First-principles data

PBEsol+DMFT gives VSn4 [I-42m] an electronic specific-heat coefficient γ of 15.575 mJ/(mol K²).

PET-OMat, by thermodynamic integration predicts that HfVSi [P4/nmm] has a uMLIP-predicted melting point of 2224 K, a melting enthalpy ΔH_m from a foundation-model potential of 133.8 kJ/mol and a volume change on melting (universal potential) of 5.8 %.